According to r2SCAN+rVV10 with HSE06 band edges, F incorporated on the Se sublattice (FSe) in 2H-tungsten diselenide in P6_3/mmc, No. 194 (under the most favorable growth conditions for the defect) has a formation energy with Fermi level at valence band top (charge +1) of 1.21 eV, a formation energy with Fermi level at valence band top (charge 0) of 2.03 eV and a formation energy with Fermi level at valence band top (charge -1) of 3.37 eV.